First-principles data

compound  symmetry  method  result
PdBaO2  Cmcm  r2SCAN shifted to the HSE06 gap  refractive index along the a axis at 589 nm 1.97; refractive index for 589 nm light polarised parallel to the b-axis 2.20; refractive index for 589 nm light polarised parallel to the c-axis 2.20
KV3O6(SeO3)2  P63  r2SCAN shifted to the HSE06 gap  ordinary index no at 589 nm (E ⊥ c) 2.26; refractive index for 589 nm light polarised parallel to the c-axis 1.96
Cd2PbRb2Te4  C2/m  r2SCAN shifted to the HSE06 gap + SOC  RI at 589 nm (30° from the c axis) 3.19; index of refraction at 10° to the a-axis for a wavelength of 589 nm 3.28; refractive index for 589 nm light polarised parallel to the b-axis 3.39
Sn3Mn3Te2O16  Cm  r2SCAN+U shifted to the HSE06 gap  index of refraction at 28° to the a-axis for a wavelength of 589 nm 2.05; RI at 589 nm (43° from the c axis) 2.11; index of refraction at 589 nm along a principal axis tilted 34° from b 2.26
FeTlCl5  P-1  r2SCAN+U+rVV10 shifted to the HSE06 gap  index of refraction at 34° to the a-axis for a wavelength of 589 nm 1.93; index of refraction at 589 nm along a principal axis tilted 47° from b 2.00; refractive index n for 589 nm light polarised in a different direction, also at 47° to [010] 2.16
TiAcRbO4  P21/m  r2SCAN shifted to the HSE06 gap  refractive index for 589 nm light polarised parallel to the b-axis 1.71; refractive index for 589 nm light polarised parallel to the c-axis 1.72; refractive index at 589 nm normal to the bc plane 1.80
CuS3O9  Cc  r2SCAN shifted to the HSE06 gap  refractive index along the a axis at 589 nm 1.63; refractive index for 589 nm light polarised parallel to the b-axis 1.68; RI (λ = 589 nm, ⊥ ab plane) 1.75
Ba2SnTe2S2  P21/m  r2SCAN+rVV10 shifted to the HSE06 gap  refractive index for 589 nm light polarised parallel to the b-axis 2.56; refractive index at 589 nm normal to the bc plane 2.68; refractive index for 589 nm light polarised parallel to the c-axis 3.26